We ran r²SCANh on RuSr2H6 [No. 225] and found that its unit cell volume is 436.2 Å³ and its number of atoms in the cell is 36.
When orthorhombic perovskite HgKF3 is calculated with r²SCAN+rVV10, the unit cell volume (Z = 4) is 337.0 Å³.
We ran DFT (r2SCAN) on YLi2NaP2 [No. 164] and found that its cell volume V is 105.7 Å³ and its number of atoms in the cell is 6.
When BeLiP [No. 166] is calculated with SCAN, the cell volume V (hexagonal axes, Z = 6) is 241.0 Å³.
When cubic SnBaO3 is calculated with BLYP, the cell volume V (Z = 1) is 76.31 Å³ and the volume per atom is 15.26 Å³.
When Zn2BaO3 [No. 71] is calculated with rigid-ion Morse (force field) (remark: doubtful: it relaxed to a cell whose proportions differ from the given one's by over 8%), the volume of the conventional unit cell (12 atoms) is 154.6 Å³.
When MgPbCa2Br8 [No. 10] is calculated with r²SCAN+rVV10, the unit cell volume (Z = 1) is 377.0 Å³.
We ran DFT-PBE on BeLi2B [No. 11] and found that its unit cell volume (8 atoms) is 102.4 Å³.